| Crystal | Symmetry | Theory | Result |
|---|---|---|---|
| Cr2Rh9Pd | P4/mmm | r2SCAN | 3d-projected local density of states at the Fermi level per eV per chromium atom 0.71; 4d-projected local density of states at the Fermi level per eV per rhodium atom 0.89; 4d-projected local density of states at the Fermi level per eV per palladium atom 0.54 |
| Pd2RhSn | I-4m2 | r2SCAN | 4d-projected local density of states at the Fermi level per eV per palladium atom 0.27; 4d-projected local density of states at the Fermi level per eV per rhodium atom 0.59; 5s-projected local density of states at the Fermi level per eV per tin atom 0.023; 5p-projected local density of states at the Fermi level per eV per tin atom 0.26 |
| NdPdScTe3 | P2_1/m | r2SCAN+rVV10 | 5d-projected local density of states at the Fermi level per eV per neodymium atom 0.085; 4d-projected local density of states at the Fermi level per eV per palladium atom 0.072; 3d-projected local density of states at the Fermi level per eV per scandium atom 0.086; 5s-projected local density of states at the Fermi level per eV per tellurium atom 0.001; 5p-projected local density of states at the Fermi level per eV per tellurium atom 0.037 |
| La6PtAg5 | Cmmm | r2SCAN | 5d-projected local density of states at the Fermi level per eV per lanthanum atom 1.01; 4f-projected local density of states at the Fermi level per eV per lanthanum atom 0.12; 5d-projected local density of states at the Fermi level per eV per platinum atom 0.18; 4d-projected local density of states at the Fermi level per eV per silver atom 0.066 |
| Sn4BiSb3 | Pm-3m | r2SCAN+rVV10 | 5s-projected local density of states at the Fermi level per eV per tin atom 0.12; 5p-projected local density of states at the Fermi level per eV per tin atom 0.31; 6s-projected local density of states at the Fermi level per eV per bismuth atom 0.036; 6p-projected local density of states at the Fermi level per eV per bismuth atom 0.39; 5s-projected local density of states at the Fermi level per eV per antimony atom 0.038; 5p-projected local density of states at the Fermi level per eV per antimony atom 0.41 |
| MgCo4Zn8 | I4/mmm | r2SCAN | 3d-projected local density of states at the Fermi level per eV per cobalt atom 0.39; 3d-projected local density of states at the Fermi level per eV per zinc atom 0.007 |
| Ga5Al | P2_1/m | r2SCAN | 4s-projected local density of states at the Fermi level per eV per gallium atom 0.086; 4p-projected local density of states at the Fermi level per eV per gallium atom 0.23; 3p-projected local density of states at the Fermi level per eV per aluminum atom 0.20 |
| LaFeNi3Cu | P-6m2 | r2SCAN | 5d-projected local density of states at the Fermi level per eV per lanthanum atom 0.47; 4f-projected local density of states at the Fermi level per eV per lanthanum atom 0.079; 3d-projected local density of states at the Fermi level per eV per iron atom 0.76; 3d-projected local density of states at the Fermi level per eV per nickel atom 0.49; 3d-projected local density of states at the Fermi level per eV per copper atom 0.14 |
| Ca2NiIr4P3 | P-4m2 | r2SCAN | 3d-projected local density of states at the Fermi level per eV per calcium atom 0.33; 3d-projected local density of states at the Fermi level per eV per nickel atom 0.73; 5d-projected local density of states at the Fermi level per eV per iridium atom 0.45; 3p-projected local density of states at the Fermi level per eV per phosphorus atom 0.42 |
| La4Rh3Ga | Pmm2 | r2SCAN | 5d-projected local density of states at the Fermi level per eV per lanthanum atom 0.59; 4f-projected local density of states at the Fermi level per eV per lanthanum atom 0.063; 4d-projected local density of states at the Fermi level per eV per rhodium atom 0.21; 4s-projected local density of states at the Fermi level per eV per gallium atom 0.023; 4p-projected local density of states at the Fermi level per eV per gallium atom 0.62 |
| Tl5Te3 | I4/mcm | r2SCAN+rVV10 | 6s-projected local density of states at the Fermi level per eV per thallium atom 0.12; 6p-projected local density of states at the Fermi level per eV per thallium atom 0.067; 5s-projected local density of states at the Fermi level per eV per tellurium atom 0.011; 5p-projected local density of states at the Fermi level per eV per tellurium atom 0.48 |
| V2Ni3Pt4 | C2/m | r2SCAN | 3d-projected local density of states at the Fermi level per eV per vanadium atom 1.07; 3d-projected local density of states at the Fermi level per eV per nickel atom 0.94; 5d-projected local density of states at the Fermi level per eV per platinum atom 0.45 |